DFT results

Task: estimate the r²SCAN+rVV10 result for Nb2WSe6 (space group C2/m).
Answer: exfoliation energy 23.4 meV Å⁻², layer exfoliation energy (ΔE_exf) 80 meV per atom, exfoliation energy for a more favorable stacking order 24.7 meV Å⁻², N(EF) of the monolayer 0.29 per eV per atom and single-layer band overlap 0.08 eV

Q: What does r²SCAN+rVV10 give for CuP4Se3Cl (space group P21/c)?
A: The exfoliation energy is 16.4 meV Å⁻², the layer exfoliation energy (ΔE_exf) is 33 meV per atom, the monolayer ionization potential is 5.19 eV and the monolayer electron affinity is 3.36 eV.

Task: estimate the r²SCAN+rVV10 result for Au2GeS3 (space group Cmc21).
Answer: exfoliation energy 20.2 meV Å⁻², layer exfoliation energy (ΔE_exf) 81 meV per atom and monolayer ionization potential 5.67 eV

Q: What does r²SCAN+rVV10 give for Ge2Te3 (space group R-3m)?
A: The exfoliation energy is 24.4 meV Å⁻² and the exfoliation energy excluding the vdW contribution is 6.16 meV Å⁻².

Q: What does r²SCAN+rVV10 give for Y2CBr2 (space group R-3m)?
A: The exfoliation energy is 15.0 meV Å⁻², the layer exfoliation energy (ΔE_exf) is 37 meV per atom, the monolayer ionization potential is 5.88 eV and the monolayer electron affinity is 4.70 eV.

Task: estimate the r²SCAN+rVV10 result for antimony oxysulfide (space group P-1).
Answer: exfoliation energy 23.8 meV Å⁻², layer exfoliation energy (ΔE_exf) 99 meV per atom, monolayer ionization potential 5.56 eV and monolayer electron affinity 3.33 eV

Q: What does r²SCAN+rVV10 give for Nb2NiSe4S2 (space group C2/m)?
A: The exfoliation energy is 22.8 meV Å⁻², the layer exfoliation energy (ΔE_exf) is 78 meV per atom, the N(EF) of the monolayer is 0.17 per eV per atom, the single-layer band overlap is 0.63 eV and the work function of the layer is 5.48 eV.

Task: estimate the r²SCAN+rVV10 result for NaInGeS3 (space group P21/m).
Answer: exfoliation energy 30.0 meV Å⁻², layer exfoliation energy (ΔE_exf) 63 meV per atom, monolayer ionization potential 5.81 eV and monolayer electron affinity 3.52 eV

Task: estimate the r²SCAN+rVV10 result for Sr2NiIrGe2 (space group Ibam).
Answer: exfoliation energy 55.3 meV Å⁻², layer exfoliation energy (ΔE_exf) 152 meV per atom, N(EF) of the monolayer 0.80 per eV per atom, work function of the layer 2.72 eV and monolayer thickness excluding van der Waals radii 5.23 Å

Task: estimate the r²SCAN+rVV10 result for the hafnium zirconium sulfide HfZr3S8 (space group R-3m).
Answer: exfoliation energy 16.0 meV Å⁻², layer exfoliation energy (ΔE_exf) 62 meV per atom, exfoliation energy for a more favorable stacking order 17.9 meV Å⁻² and monolayer ionization potential 6.77 eV

Q: What does r²SCAN+rVV10 give for AuTeCl (space group P21/c)?
A: The exfoliation energy is 20.3 meV Å⁻², the layer exfoliation energy (ΔE_exf) is 90 meV per atom and the monolayer ionization potential is 6.66 eV.

Q: What does r²SCAN+rVV10 give for LiIr2Te4 (space group R-3m)?
A: The exfoliation energy is 49.6 meV Å⁻² and the exfoliation energy excluding the vdW contribution is 27.5 meV Å⁻².

Task: estimate the r²SCAN+rVV10 result for BaRuB (space group P4/nmm).
Answer: exfoliation energy 40.8 meV Å⁻², layer exfoliation energy (ΔE_exf) 111 meV per atom, N(EF) of the monolayer 0.70 per eV per atom, work function of the layer 2.85 eV and monolayer total magnetic moment 0.81 μB per formula unit

Q: What does r²SCAN+rVV10 give for the lithium rhodium chloride LiRhCl4 (space group P2/m)?
A: The exfoliation energy is 15.6 meV Å⁻², the layer exfoliation energy (ΔE_exf) is 56 meV per atom, the monolayer ionization potential is 6.97 eV and the monolayer electron affinity is 5.56 eV.

Q: What does r²SCAN+U+rVV10 give for Hg2Co12Si16O41Cl8 (space group Cm)?
A: The exfoliation energy is 3.6 meV Å⁻².

Task: estimate the r²SCAN+rVV10 result for the calcium protactinium bromide CaPaBr6 (space group C2/m).
Answer: exfoliation energy 11.6 meV Å⁻², layer exfoliation energy (ΔE_exf) 69 meV per atom and monolayer ionization potential 5.45 eV

Q: What does r²SCAN+rVV10 give for Au2(SeO3)2(SeO4) (space group Cmc21)?
A: The exfoliation energy is 33.6 meV Å⁻², the layer exfoliation energy (ΔE_exf) is 118 meV per atom, the vacuum level shift ΔE_vac across the layer is 2.19 eV and the monolayer thickness excluding van der Waals radii is 3.89 Å.

Task: estimate the r²SCAN+rVV10 result for the mercury gallium iodide HgGa2I2 (space group R-3m).
Answer: exfoliation energy 13.0 meV Å⁻², layer exfoliation energy (ΔE_exf) 44 meV per atom and monolayer ionization potential 4.82 eV

Q: What does r²SCAN+D4 give for 2H-MoS2 (space group P63/mmc)?
A: The exfoliation energy is 20.3 meV Å⁻².

Q: What does r²SCAN+rVV10 give for AuSe (space group C2/m)?
A: The exfoliation energy is 26.4 meV Å⁻², the layer exfoliation energy (ΔE_exf) is 154 meV per atom and the monolayer ionization potential is 5.98 eV.

Q: What does r²SCAN+rVV10 give for BiSb2Te4 (space group R-3m)?
A: The exfoliation energy is 22.5 meV Å⁻², the layer exfoliation energy (ΔE_exf) is 57 meV per atom, the N(EF) of the monolayer is 0.65 per eV per atom, the work function of the layer is 4.28 eV and the monolayer thickness excluding van der Waals radii is 10.64 Å.

Task: estimate the r²SCAN+rVV10 result for NaSeBr4 (space group P-1).
Answer: exfoliation energy 11.8 meV Å⁻², layer exfoliation energy (ΔE_exf) 58 meV per atom, monolayer ionization potential 6.65 eV and monolayer electron affinity 6.18 eV